crystal; symmetry; system; theory; remark; result; measured
PuCd3; Pm-3m; -; DFT-PBEsol; not the ground state; volume 24.0 Å³ per atom; -
SrTa4O11; P6322; neutral Sr vacancy, Sr-rich; DFT (r2SCAN); -; change of net moment 0.0 μB; -
Zr2Cr3Si; Cmcm; -; DFT (r2SCAN); -; "plasma frequency 2.35 eV; rms Fermi velocity 2.25 ×10⁵ m/s; resistivity times mean free path 21.5 ×10⁻¹⁶ Ω m²; lowest plasma frequency 1.54 eV; highest plasma frequency 2.76 eV; resistivity times mean free path along best axis 16.0 ×10⁻¹⁶ Ω m²"; -
La4FeSb2S10; Pbcm; -; hybrid DFT (HSE06); -; computed band gap 2.03 eV; La4FeSb2S10 (phase not stated): optical gap 1.0 eV
Tl2AgICl4; P2/m; -; r²SCAN+rVV10; -; "field gradient Vzz (Ag) -17.9 ×10²¹ V/m²; field gradient's asymmetry (Ag) 0.09; field gradient Vzz (I) 175 ×10²¹ V/m²; field gradient's asymmetry (I) 0.03; quadrupole coupling size (I) 2919 MHz; highest NQR line (I) 876 MHz"; -
CoNi4Rh2Ir; P2/m; -; DFT (r2SCAN); -; bulk modulus 240 GPa; -
ScCuGe; Pnma; -; DFT (r2SCAN); -; volume 16.2 Å³ per atom; -
HgCd3Se4; P-43m; (100) surface, ending in Hg (out of HgCd) over 2 Se, from the bulk band edges; hybrid DFT (HSE06); -; surface ionization energy 5.96 eV; -
Cs3TlNi2F9; P-3m1; -; r²SCAN+U; -; "electron mass (in the ab plane) 0.53 m_e; electron mass (along c) 7.0 m_e"; -
La6PdZn2; P-62m; -; DFT (r2SCAN); -; "magnetisation 0.005 T; spin polarisation at Fermi level -1 %"; -
ordered BeTe0.6Se0.4; I-4m2; -; hybrid DFT (HSE06); -; computed band gap 2.67 eV; -
Sc2CuAu3; P4mm; (110) surface, terminated by Sc2CuAu3 over Sc2CuAu3; DFT (r2SCAN); -; tensile surface stress averaged over directions 1.8 N/m; -
TiBrCl3; Pmn2_1; -; r²SCAN+rVV10; -; "electron mass (along c) 9.3 m_e; electron mass (along a) 26 m_e; electron mass (along b) 32 m_e"; -
film of CrB4(101) on CaS(100); -; -; r²SCAN+rVV10; -; "shortest distance across 2.80 Å; interface dipole 1.84 eV"; -
Na3AlV2O8; P-3m1; -; hybrid DFT (HSE06); -; "computed least direct gap 4.84 eV; computed band gap with spin-orbit coupling 4.83 eV"; -
EuHfGe2O7; C2; -; DFT (r2SCAN); -; magnetisation 0.54 T; -
CBr2O4; Pna2_1; -; rVV10; -; computed smallest direct gap 1.769 eV; -
C15H26O3S; P1; -; r²SCAN+rVV10 shifted to the HSE06 gap; -; "refractive index at long wavelengths 1.63; electronic permittivity 2.67; refractive index at 589 nm 1.65; birefringence at long wavelengths 0.041; birefringence at 589 nm 0.045; Abbe number 60"; -
Ru in the Cu matrix (T = 650 K); -; -; DFT (r2SCAN); -; "free energy of segregation to grain boundaries -0.176 eV; segregation energy at the deepest site -0.251 eV; volume added per dissolved atom 3.06 Å³"; -
PtRhCuAl3; Pmm2; -; DFT-PBEsol; without LO-TO splitting; highest zone-center phonon frequency 364 cm⁻¹; -
hydroxyl topaz (Al2SiO4(OH)2); Pnma; -; optB86b-vdW; -; "elastic constant C33 264 GPa; elastic constant C44 107 GPa; elastic constant C66 94.9 GPa"; -
CoCu3Ga6; P3m1; -; DFT (r2SCAN); -; "field gradient Vzz (Co) 2.85 ×10²¹ V/m²; field gradient's asymmetry (Co) 0.00; quadrupole coupling size (Co) 29.0 MHz; highest NQR line (Co) 6.20 MHz"; -
C8H10FeO4; P-1; -; r²SCAN+rVV10; -; "electrons per atom (filled shells, Fe 3d) 6.1; band centre from the valence band top (filled shells, Fe 3d) -3.71 eV; electrons per atom (filled shells, H 1s) 0.7; band centre from the valence band top (filled shells, H 1s) -6.45 eV; electrons per atom (filled shells, C 2p) 2.5; band centre from the valence band top (filled shells, C 2p) -6.63 eV"; -
tetragonal Nb5Ge3; -; at 300 K; DFT (r2SCAN); -; "median free path (heat carriers) 49 nm; median speed (heat carriers) 3.1 km/s; median lifetime (heat carriers) 17 ps"; -